DFT results

strontium lead phosphide (SrPb₂P₂) (space group No. 166) / r2SCAN / magnetic moment 0.00 Bohr magnetons per atom
SrCuAsN (space group No. 129) / r2SCAN / magnetic moment 0.00 Bohr magnetons per atom
lithium strontium manganese nitride (LiSr₂MnN₄) (space group No. 4) / r2SCAN / magnetic moment 0.00 Bohr magnetons per atom
calcium silver lead oxide (CaAgPb₂O₆) (space group No. 65) / r2SCAN / magnetic moment 0.00 Bohr magnetons per atom
rubidium sodium arsenide (Rb₂NaAs₇) (space group No. 1) / r2SCAN / magnetic moment 0.00 Bohr magnetons per atom
rubidium actinium tantalum oxide (Rb₃Ac₂Ta₃O₁₂) (space group No. 160) / r2SCAN / magnetic moment 0.00 Bohr magnetons per atom
Cu2MgSiS4 (space group Pmn21) / r2SCAN / magnetic moment 0.00 Bohr magnetons per atom
K₉(CN₂)₄(N₃) (space group No. 2) / r2SCAN / magnetic moment 0.00 Bohr magnetons per atom
Cs2Sn5Xe3S10 (space group P-1) / r2SCAN / magnetic moment 0.00 Bohr magnetons per atom
potassium silver chloride (K₂Ag₂Cl) (space group No. 123) / vdW-DF3-opt2 / magnetic moment 0.00 Bohr magnetons per atom
zinc hafnium nitride (ZnHf₂N₃) (space group No. 160) / r2SCAN / magnetic moment 0.00 Bohr magnetons per atom
Lu₂Nb₂CN₃ (space group No. 166) / PBE / magnetic moment 0.00 Bohr magnetons per atom
rubidium lead bromide (RbPb₂Br₅) (space group No. 140) / r2SCAN+rVV10 / magnetic moment 0.00 Bohr magnetons per atom
Mn₂OF₂ (space group No. 9) / r2SCAN+U / magnetic moment 0.00 Bohr magnetons per atom
Sc₆CoBi₂ intermetallic (space group No. 189) / r2SCAN / magnetic moment 0.36 Bohr magnetons per atom
Cr (space group No. 229) / r2SCAN / magnetic moment 0.00 Bohr magnetons per atom
zirconium nitride (Zr₂N) (space group No. 136) / r2SCAN+rVV10 / magnetic moment 0.00 Bohr magnetons per atom
HfMo₃Re₃ intermetallic (space group No. 187) / r2SCAN+rVV10 / magnetic moment 0.00 Bohr magnetons per atom
Mg₆As₂O₁₁ (space group No. 2) / PBE / magnetic moment 0.00 Bohr magnetons per atom
rubidium lithium iridium iodide (Rb₂LiIrI₆) (space group No. 164) / r2SCAN+rVV10 / magnetic moment 0.00 Bohr magnetons per atom
HfGeO₄ (space group No. 141) / r2SCAN / magnetic moment 0.00 Bohr magnetons per atom
zirconium cobalt lead telluride (Zr₂Co₂PbTe) (space group No. 122) / r2SCAN / magnetic moment 0.00 Bohr magnetons per atom
NaNi4P3 (space group P4/mmm) / r2SCAN / magnetic moment 0.00 Bohr magnetons per atom
NaGeP (space group No. 186) / PBE / magnetic moment 0.00 Bohr magnetons per atom